Q: What does r2SCAN+D3(BJ) give for Ca2N [R-3m]?
A: The heat of formation is -0.9 eV atom⁻¹.

Q: What does r2SCAN+rVV10 give for C7H12O6 [P21]?
A: The heat of formation is -0.6 eV atom⁻¹.